Calculated properties

* NiCo<sub>3</sub>Si<sub>8</sub> [#65]: PBEsol volume of the unit cell (24 atoms) 301.6 Å³
* Mg<sub>4</sub>La<sub>4</sub>BiP<sub>3</sub>O<sub>2</sub> [#38]: HSE06 volume of the unit cell (28 atoms) 574.4 Å³, volume per atom 20.51 Å³
* ZrBeSi [#194]: r²SCAN volume of the unit cell 87.18 Å³, number of atoms in the cell 6
* Hf<sub>3</sub>GaN [#63]: r²SCAN volume of the unit cell (20 atoms) 326.4 Å³
* Cs<sub>2</sub>SbO<sub>3</sub>F [#107]: SevenNet-0 (machine-learned potential) volume of the unit cell 285.7 Å³, number of atoms in the cell 14, volume per atom 20.41 Å³
* MnGa<sub>2</sub>Si<sub>3</sub> [#14]: r²SCAN volume of the unit cell 343.9 Å³, number of atoms in the cell 24
* Sr<sub>4</sub>Rh<sub>2</sub>Au<sub>2</sub>CN [#139]: r²SCAN volume of the unit cell 447.6 Å³, number of atoms in the cell 20
* ThAu<sub>2</sub> [#191]: SevenNet-0 (machine-learned potential) volume of the unit cell (3 atoms) 68.36 Å³
* HfZr<sub>4</sub>TiSn<sub>2</sub> [#12]: r²SCAN volume of the unit cell (16 atoms) 343.8 Å³
* Y<sub>2</sub>Pd<sub>3</sub>Au<sub>2</sub> [#12]: r²SCAN volume of the unit cell 262.9 Å³, number of atoms in the cell 14
* K<sub>2</sub>C<sub>8</sub>Br [#166]: r²SCAN volume of the unit cell (hexagonal axes, 33 atoms) 566.6 Å³
* MnGaAl [#38]: MACE-MPA-0 (machine-learned potential) volume of the unit cell (Z = 4) 197.1 Å³, volume per atom 16.43 Å³
* FePtNi [#156]: PBE volume of the unit cell (Z = 1) 39.38 Å³
* ZrMoS<sub>4</sub> [#6]: LDA volume of the unit cell (6 atoms) 109.3 Å³
* RbIrPbH<sub>6</sub> [#160]: r²SCAN volume of the unit cell (hexagonal axes) 406.6 Å³, number of atoms in the cell 27, volume per atom 15.06 Å³
* PdCo<sub>4</sub>Ag [#216]: r²SCAN volume of the unit cell (Z = 4) 307.4 Å³, volume per atom 12.81 Å³
* MgZnO<sub>2</sub> [#187]: PBEsol volume of the unit cell 44.76 Å³, number of atoms in the cell 4
* Mo2TiSe3Te3 [Cm]: rev-vdW-DF2 volume of the unit cell (Z = 2) 420.0 Å³
* C18H28N2Si2 [P-1]: r2SCAN+rVV10 volume of the unit cell 452.0 Å³, number of formula units Z 1, volume per atom 9.040 Å³
* K<sub>2</sub>Cu<sub>2</sub>HgBr<sub>6</sub> [#12]: r2SCAN+rVV10 volume of the unit cell (Z = 2) 654.5 Å³
* LiZnN [F-43m]: PBEsol volume of the unit cell (Z = 4) 114.1 Å³
* ZnB2GeN4 [I-42m]: r²SCAN volume of the unit cell 133.5 Å³, number of formula units Z 2
* HfZr<sub>3</sub>O<sub>8</sub> [#2]: r2SCAN+rVV10 volume of the unit cell 278.6 Å³, number of atoms in the cell 24
* ZrPtCd [#194]: r²SCAN volume of the unit cell (6 atoms) 113.6 Å³